Calculated properties

Within PBEsol, SnGaSrH in P3m1, no. 156 (biaxially strained by +1.6% in the (0001) plane, cell otherwise fixed) is found to have a strain energy per atom of 4.594 meV per atom.
Within PBEsol, quasi-harmonic to first order, magnesium tetraboride in Pnma, no. 62 is found to have a direction-averaged linear CTE at room temperature from PBEsol of 6.3 ppm/K, an average linear thermal expansion coefficient from 300 to 1000 K calculated with PBEsol of 8.8 ppm/K, an average Grüneisen parameter at room temperature (PBEsol) of 1.11 and a thermal pressure coefficient αK_T at room temperature (PBEsol) of 2.91 MPa/K.
Within PBE, the Ag₃Hg(111) surface in Pm3̄m, no. 221 (thickness t = 9.4 Å) is found to have a computed E_g of 0.00 eV.
AlZnIrLi in F4̄3m, no. 216 was studied in r2SCAN, where its minimum over directions of the r2SCAN phonon-limited resistivity ρ at room temperature equals 6.63 uOhm cm, its resistivity ratio of the least conductive to the most conductive direction at the r2SCAN level equals 1, its phonon-limited resistivity at 77 K from the Ziman formula (r2SCAN) equals 1.09 uOhm cm, its temperature coefficient of resistivity (TCR) due to electron-phonon scattering at room temperature, calculated with r2SCAN equals 0.37 % per K, its Drude relaxation time at room temperature (r2SCAN) equals 13.2 fs and its intraband plasma energy at the r2SCAN level equals 7.49 eV.
copper(I) dicyanamide in Cmcm, no. 63 was studied in r2SCAN+rVV10, where its V/N equals 12.7 Å^3/atom.
SrLiBr₃ in Cmcm, no. 63 was studied in r2SCAN, where its electronic dielectric constant equals 3.37.
Within r2SCAN+rVV10, sodium trifluoroberyllate in R3̄c, no. 167 is found to have a minimum optical phonon frequency at q = 0 of 95 cm^-1 and a maximum zone-center phonon frequency with LO-TO splitting of 1148 cm^-1.
CuCaNa₂F₇ in Imma, no. 74 was studied in r2SCAN, where its magnetic moment per atom equals 0.00 Bohr magnetons per atom.
Within r2SCAN, G-type lanthanum disilicate is found to have a rigidity modulus of 41 GPa and a Young's modulus of 107 GPa.
cubic perovskite thallium manganese chloride in Pm3̄m, no. 221 was studied in r2SCAN+U, where its magnetic moment per atom equals 0.00 Bohr magnetons per atom.
A free-standing 2D crystal of Zr₂HfSe₆ in R3̄, no. 148 (2-layer) was studied in PET-MAD-S 1.6+D3(BJ) (machine-learned potential), where its cleavage energy equals 0.34 J/m².
Within r2SCAN, GaAgPtRu in F4̄3m, no. 216 is found to have an enthalpy of formation of 0.01 eV per atom.